First-principles data

| Compound | Space group | Method | Result |
|---|---|---|---|
| Cu2MgSiTe4 | I-42m | r2SCAN+rVV10 | C11 75.0 GPa; C12 46.9 GPa; C13 45.0 GPa; C33 71.1 GPa; C44 30.5 GPa; C66 31.4 GPa |
| Ta2MoN | Amm2, no. 38 | r²SCAN | V/N 13.9 Å³ per atom |